crystal; space group; theory; result
AmTe2O5Br; I4/mmm; r2SCAN+rVV10; "electron density of states mass 8.1 m_e; effective density of conduction states at 300 K 5.8e+20 per cm³; distance to the next conduction band of its spin 1.63 eV; hole mass 2.9 m_e; hole density of states mass 7.1 m_e; effective density of valence states at 300 K 4.7e+20 per cm³"
CaSc2Se4; Cmcm; r2SCAN; "electron density of states mass 0.78 m_e; effective density of conduction states at 300 K 1.7e+19 per cm³; distance to the next conduction band 0.06 eV; hole mass 0.63 m_e; hole density of states mass 0.72 m_e; effective density of valence states at 300 K 1.5e+19 per cm³"
Rb2KAlP2; Ibam; r2SCAN+rVV10; "electron density of states mass 0.25 m_e; effective density of conduction states at 300 K 3.1e+18 per cm³; distance to the next conduction band 0.87 eV; hole mass 1.2 m_e; hole density of states mass 1.9 m_e; effective density of valence states at 300 K 6.6e+19 per cm³"
ZrSn2O6; P-31m; r2SCAN; "electron density of states mass 0.40 m_e; effective density of conduction states at 300 K 6.5e+18 per cm³; distance to the next conduction band 1.47 eV; hole mass 2.4 m_e; hole density of states mass 8.4 m_e; effective density of valence states at 300 K 6.1e+20 per cm³"
C3H12GaP; P21/m; r2SCAN+rVV10; "electron density of states mass 0.73 m_e; effective density of conduction states at 300 K 1.6e+19 per cm³; distance to the next conduction band 0.27 eV; hole mass 1.7 m_e; hole density of states mass 5.5 m_e; effective density of valence states at 300 K 3.3e+20 per cm³"
C12H9BrCl3NO; P-1; r2SCAN+rVV10; "electron density of states mass 7.7 m_e; effective density of conduction states at 300 K 5.4e+20 per cm³; distance to the next conduction band 0.13 eV; hole mass 13 m_e; hole density of states mass 8.3 m_e; effective density of valence states at 300 K 6e+20 per cm³"
CdIn2SiAs4; I-42m; r2SCAN+rVV10; "electron density of states mass 0.051 m_e; effective density of conduction states at 300 K 2.9e+17 per cm³; distance to the next conduction band 0.99 eV; hole mass 0.48 m_e; hole density of states mass 0.94 m_e; effective density of valence states at 300 K 2.3e+19 per cm³"
Cs2HgCoCl6; Fm-3m; r2SCAN+U+rVV10; "electron density of states mass 0.27 m_e; effective density of conduction states at 300 K 3.5e+18 per cm³; distance to the next conduction band of its spin 1.16 eV; hole mass 0.62 m_e; hole density of states mass 1.4 m_e; effective density of valence states at 300 K 4.3e+19 per cm³"
Y2SbH3; C2/m; r2SCAN; "electron density of states mass 0.84 m_e; effective density of conduction states at 300 K 1.9e+19 per cm³; distance to the next conduction band 0.94 eV; hole mass 0.30 m_e; hole density of states mass 0.50 m_e; effective density of valence states at 300 K 8.8e+18 per cm³"
C6H18SSi2; C2/c; r2SCAN+rVV10; "electron density of states mass 0.56 m_e; effective density of conduction states at 300 K 1e+19 per cm³; distance to the next conduction band 0.90 eV; hole mass 8.1 m_e; hole density of states mass 13 m_e; effective density of valence states at 300 K 1.1e+21 per cm³"
NaAcBe2H8; P-3; r2SCAN; "electron density of states mass 5.8 m_e; effective density of conduction states at 300 K 3.5e+20 per cm³; distance to the next conduction band 0.00 eV; hole mass 2.0 m_e; hole density of states mass 7.4 m_e; effective density of valence states at 300 K 5e+20 per cm³"
K5UO5; C2/m; r2SCAN+U; "electron density of states mass 0.93 m_e; effective density of conduction states at 300 K 2.3e+19 per cm³; distance to the next conduction band of its spin 1.12 eV; hole density of states mass 31 m_e; effective density of valence states at 300 K 4.4e+21 per cm³; distance to the next valence band of its spin 1.24 eV"
HgP2H4; Cc; r2SCAN; "electron density of states mass 1.6 m_e; effective density of conduction states at 300 K 5.1e+19 per cm³; distance to the next conduction band 0.23 eV; hole mass 0.90 m_e; hole density of states mass 3.4 m_e; effective density of valence states at 300 K 1.6e+20 per cm³"
CuBe2GaTe4; I-42m; r2SCAN+rVV10; "electron density of states mass 0.35 m_e; effective density of conduction states at 300 K 5.3e+18 per cm³; distance to the next conduction band 0.79 eV; hole mass 0.40 m_e; hole density of states mass 0.92 m_e; effective density of valence states at 300 K 2.2e+19 per cm³"
InMoO4F; C2/m; r2SCAN; "electron density of states mass 5.1 m_e; effective density of conduction states at 300 K 2.9e+20 per cm³; distance to the next conduction band 0.35 eV; hole mass 5.6 m_e; hole density of states mass 8.9 m_e; effective density of valence states at 300 K 6.6e+20 per cm³"
CsK2MgF5; Immm; r2SCAN; "electron density of states mass 0.60 m_e; effective density of conduction states at 300 K 1.2e+19 per cm³; distance to the next conduction band 1.90 eV; hole mass 9.7 m_e; hole density of states mass 17 m_e; effective density of valence states at 300 K 1.8e+21 per cm³"
RbAlAs2O7; P-1; r2SCAN; "electron density of states mass 0.50 m_e; effective density of conduction states at 300 K 8.8e+18 per cm³; distance to the next conduction band 1.48 eV; hole mass 6.3 m_e; hole density of states mass 7.5 m_e; effective density of valence states at 300 K 5.2e+20 per cm³"
K4OSe; P21/c; r2SCAN+rVV10; "electron density of states mass 0.37 m_e; effective density of conduction states at 300 K 5.6e+18 per cm³; distance to the next conduction band 1.78 eV; hole mass 5.9 m_e; hole density of states mass 5.1 m_e; effective density of valence states at 300 K 2.9e+20 per cm³"
Tl3Ac3US8; R-3m; r2SCAN+rVV10; "electron density of states mass 2.4 m_e; effective density of conduction states at 300 K 9e+19 per cm³; distance to the next conduction band of its spin 0.16 eV; distance to the conduction bottom of the other spin 0.81 eV; hole mass 2.8 m_e; hole density of states mass 1.6 m_e"
LiSr3TcO6; R-3c; r2SCAN; "electron density of states mass 14 m_e; effective density of conduction states at 300 K 1.4e+21 per cm³; distance to the next conduction band of its spin 0.00 eV; hole mass 5.2 m_e; hole density of states mass 6.6 m_e; effective density of valence states at 300 K 4.3e+20 per cm³"
AmCl5; P-1; r2SCAN+rVV10; "electron density of states mass 1.8 m_e; effective density of conduction states at 300 K 6.1e+19 per cm³; distance to the next conduction band of its spin 1.81 eV; distance to the conduction bottom of the other spin 1.78 eV; hole mass 2.2 m_e; hole density of states mass 2.2 m_e"
Mn7FeO10Cl3; Fm-3m; r2SCAN+U; "electron density of states mass 0.63 m_e; effective density of conduction states at 300 K 1.3e+19 per cm³; distance to the next conduction band of its spin 0.34 eV; distance to the conduction bottom of the other spin 1.39 eV; hole mass 13 m_e; hole density of states mass 12 m_e"
orthorhombic NaMnO2; -; r2SCAN+U; "electron density of states mass 3.4 m_e; effective density of conduction states at 300 K 1.6e+20 per cm³; distance to the next conduction band of its spin 0.11 eV; hole mass 1.1 m_e; hole density of states mass 3.4 m_e; effective density of valence states at 300 K 1.6e+20 per cm³"
AgGeTaO5; C2/c; r2SCAN; "electron density of states mass 0.63 m_e; effective density of conduction states at 300 K 1.3e+19 per cm³; distance to the next conduction band 0.17 eV; hole mass 7.2 m_e; hole density of states mass 12 m_e; effective density of valence states at 300 K 1e+21 per cm³"
CuMoC2O4NH5; P-1; r2SCAN; "electron density of states mass 11 m_e; effective density of conduction states at 300 K 9.6e+20 per cm³; distance to the next conduction band of its spin 0.00 eV; hole mass 17 m_e; hole density of states mass 11 m_e; effective density of valence states at 300 K 8.9e+20 per cm³"
Hf2Pt2AlSb; I-42d; r2SCAN; "electron density of states mass 0.83 m_e; effective density of conduction states at 300 K 1.9e+19 per cm³; distance to the next conduction band 0.02 eV; hole mass 1.1 m_e; hole density of states mass 4.9 m_e; effective density of valence states at 300 K 2.8e+20 per cm³"
Li2Tl3NpS6; C2/m; r2SCAN; "electron density of states mass 13 m_e; effective density of conduction states at 300 K 1.2e+21 per cm³; distance to the next conduction band of its spin 0.21 eV; distance to the conduction bottom of the other spin 0.08 eV; hole mass 1.0 m_e; hole density of states mass 1.3 m_e"
Cs2KHTe; P4/mmm; r2SCAN+rVV10; "electron density of states mass 0.46 m_e; effective density of conduction states at 300 K 7.8e+18 per cm³; distance to the next conduction band 1.21 eV; hole mass 0.84 m_e; hole density of states mass 0.93 m_e; effective density of valence states at 300 K 2.3e+19 per cm³"
Na3LiTh2Se6; C2/m; r2SCAN+rVV10; "electron density of states mass 1.3 m_e; effective density of conduction states at 300 K 3.7e+19 per cm³; distance to the next conduction band 0.21 eV; hole mass 2.4 m_e; hole density of states mass 4.7 m_e; effective density of valence states at 300 K 2.6e+20 per cm³"
Cs3BaMg2F9; P-3m1; r2SCAN; "electron density of states mass 0.48 m_e; effective density of conduction states at 300 K 8.2e+18 per cm³; distance to the next conduction band 0.48 eV; hole mass 4.6 m_e; hole density of states mass 5.9 m_e; effective density of valence states at 300 K 3.6e+20 per cm³"
Hg3(AsO4)Br; P213; r2SCAN; "electron density of states mass 3.5 m_e; effective density of conduction states at 300 K 1.7e+20 per cm³; distance to the next conduction band 0.05 eV; hole mass 4.5 m_e; hole density of states mass 11 m_e; effective density of valence states at 300 K 8.9e+20 per cm³"
C15H9NO3; P21; r2SCAN+rVV10; "electron density of states mass 3.3 m_e; effective density of conduction states at 300 K 1.5e+20 per cm³; distance to the next conduction band 0.00 eV; hole mass 21 m_e; hole density of states mass 11 m_e; effective density of valence states at 300 K 9.5e+20 per cm³"